Ca2ZrMoO6 (space group P-1) was studied in r²SCAN+U, where its volume of the unit cell (10 atoms) equals 126.2 Å³. γ-Ge3N4 (space group Fd-3m) was studied in PET-MAD-S 1.6 (machine-learned potential), where its volume of the unit cell (Z = 8) equals 552.6 Å³. TaZrV2N4 (space group Pmm2) was studied in MACE-MPA-0 (machine-learned potential), where its volume of the unit cell equals 82.57 Å³ and its number of formula units Z equals 1. K2CaZrO4 (space group F-43m) was studied in MACE-MPA-0 (machine-learned potential), where its volume of the unit cell (Z = 4) equals 874.1 Å³. TiV5 (space group C2/m) was studied in r²SCAN+rVV10, where its volume of the unit cell equals 165.0 Å³, its number of formula units Z equals 2 and its volume per atom equals 13.75 Å³. Within r2SCAN meta-GGA, AlPO4 (space group F222) is found to have a volume of the unit cell of 732.0 Å³, a number of atoms in the cell of 48 and a volume per atom of 15.25 Å³. Zn2PI (space group P3m1) was studied in DFT (PBEsol), where its volume of the unit cell (4 atoms) equals 100.5 Å³. Within BEEF-vdW, Ag4Zn2SnGeS8 (space group P1) is found to have a volume of the unit cell of 375.9 Å³ and a number of formula units Z of 1. Within r²SCAN+rVV10, ZrSn (space group F-43m) is found to have a volume of the unit cell (Z = 4) of 281.9 Å³. Within r²SCAN+U, Al7CrO10(OH)4 (space group P1) is found to have a volume of the unit cell of 201.0 Å³, a number of atoms in the cell of 26 and a volume per atom of 7.730 Å³. MgHgS2 (space group Cm) was studied in PET-OMat-S (machine-learned potential), where its volume of the unit cell equals 398.4 Å³, its number of formula units Z equals 4 and its volume per atom equals 24.90 Å³. Within SCAN, SrPtCu4 (space group P-6m2) is found to have a volume of the unit cell of 95.63 Å³, a number of formula units Z of 1 and a volume per atom of 15.94 Å³. PtAuMg6 (space group P-6m2) was studied in WC, where its volume of the unit cell (Z = 1) equals 145.7 Å³. NiAu (space group P-6m2) was studied in MACE-MPA-0 (machine-learned potential), where its volume of the unit cell (Z = 1) equals 29.59 Å³. Within r2SCAN meta-GGA, Hg2GeO4 (space group Fddd) is found to have a volume of the unit cell of 830.6 Å³ and a number of atoms in the cell of 56. Within r2SCAN meta-GGA, Ga2B3 (space group P1) is found to have a volume of the unit cell (Z = 16) of 982.4 Å³ and a volume per atom of 12.28 Å³. ZnBe2N2 (space group R-3m) was studied in r2SCAN meta-GGA, where its volume of the unit cell (hexagonal axes) equals 132.9 Å³ and its number of formula units Z equals 3. Within DFT (PBEsol), GeO2 (space group C2) is found to have a volume of the unit cell (Z = 8) of 471.8 Å³. K3Au4Te8 (space group P4/m) was studied in r²SCAN+rVV10, where its volume of the unit cell (Z = 1) equals 498.4 Å³. Pd2CuAl4 (space group P4/mmm) was studied in DFT (PBEsol), where its volume of the unit cell (7 atoms) equals 105.0 Å³. InAl2PAs2 (space group Cm) was studied in DFT (PBEsol), where its volume of the unit cell (Z = 2) equals 283.2 Å³ and its volume per atom equals 23.60 Å³. BaIn2O4 (space group P21/c) was studied in HSE06 hybrid DFT, where its volume of the unit cell (Z = 8) equals 826.0 Å³ and its volume per atom equals 14.75 Å³. Cd6Cu (space group R-3) was studied in DFT (PBEsol), where its volume of the unit cell (hexagonal axes, 21 atoms) equals 408.9 Å³ and its volume per atom equals 19.47 Å³. Mg3Ir4Al (space group Im-3m) was studied in DFT (PBEsol), where its volume of the unit cell (16 atoms) equals 227.2 Å³.